DFT results

When ordered PbGe0.5Si3.5 in Imm2 is calculated with rev-vdW-DF2, the ΔH_f is 0.26 eV atom⁻¹.

We ran MS1 on the (110) facet of sodium gallate in I-42d (5.5 Å film) (remark: doubtful: it includes the strain energy of another functional's geometry) and found that its surface energy is 1.11 J m⁻².

We ran r²SCAN+rVV10 shifted to the HSE06 gap on ordered K0.5Na0.5HgBr3 in R-3 and found that its n_∞ is 1.85, its ion-clamped dielectric constant is 3.43, its refractive index at a wavelength of 589 nm is 1.92, its long-wavelength birefringence is 0.264, its birefringence value (Δn) at λ = 589 nm is 0.316 and its Abbe value is 16.

We ran HSE06 with spin–orbit coupling on p-type transport in Sc3YO6 in P21/m and found that its maximum PF/τ at room temperature is 6.2 ×10¹⁰ W/(m K² s), its maximum PF/τ at 600 K is 12 ×10¹⁰ W/(m K² s) and its maximum PF/τ at 900 K is 14 ×10¹⁰ W/(m K² s).

When C19H14O4 in P-1 is calculated with r²SCAN+rVV10, the m*_h (4° off [1−11]) is 3.2 m_0 and the hole effective mass m_h* at 22° from [100] is 9.3 m_0.

When La2AsTe in P4/mmm is calculated with r²SCAN+rVV10, the La-5d N(E_F) per eV per La atom is 0.53, the La-4f N(E_F) per eV per La atom is 0.11, the As-4s N(E_F) per eV per As atom is 0.002, the As-4p N(E_F) per eV per As atom is 0.087, the Te-5s N(E_F) per eV per Te atom is 0.002 and the Te-5p N(E_F) per eV per Te atom is 0.052.

We ran PET-MAD-S 1.6 (machine-learned potential) on Al5B2P2Sb5 in R3m (remark: without LO-TO splitting) and found that its highest-frequency Γ mode without LO–TO splitting is 627 cm^-1.

When BiSc6As2Se3 in C2/m is calculated with DFT-r2SCAN, the L* value is 63, the a* coordinate in CIELAB color space is -1, the b* value is -3 and the chroma (C*_ab) is 3.